DFT results

PBEsol+D3 gives half-Heusler LiZnAs (F-43m) a volume of the conventional unit cell of 199.4 Å³ and a number of formula units Z of 4.
EAM (force field) gives PtCu2Al (Cmmm) (remark: doubtful: it relaxed to a cell whose proportions differ from the given one's by over 8%) a unit-cell volume (Z = 2) of 105.7 Å³.